First-principles data

crystal, symmetry, theory, remark, magnetic moment per formula unit [μB]
monoclinic AmF6Na3, P21/c, r2SCAN meta-GGA, -, 6.0
orthorhombic CsPbI3 (cesium lead iodide), Cmcm, r2SCAN+rVV10, -, 0.00
titanite-type MnO5Si2, -, HSE06 hybrid DFT, -, 0.00
cubic Co2GeHf, Fm-3m, r2SCAN meta-GGA, -, 2.0
cubic HfMn2Nb, Fm-3m, optB88-vdW, -, 0.39
monoclinic As4Ba3In2, C2/c, r2SCAN+rVV10, -, 0.00
rocksalt scandium monoselenide, Fm-3m, r2SCAN meta-GGA, -, 0.00
orthorhombic HfN2Zr3, Amm2, r2SCAN+rVV10, -, 0.00
cubic Hf3Pt3Sb4, I-43d, r2SCAN meta-GGA, -, 0.00
monoclinic Ca3S8Ta2, P21/c, r2SCAN meta-GGA, -, 0.00
cubic Ce3In, Pm-3m, r2SCAN meta-GGA, -, 3.92
monoclinic CdCo2Li4MgN4, Pm, r2SCAN meta-GGA, not the ground state, 6.0